A substitutional antimony impurity at the indium site in amorphous O-In-Ga-Zn (14.3 at.% In, 14.3 at.% Ga and 14.3 at.% Zn, balance O) (average over sites) was studied in HSE06 hybrid DFT (remark: this method failed its lab check; a learned potential made the glass), where its defect U_eff, charge state +1 equals -0.85 eV.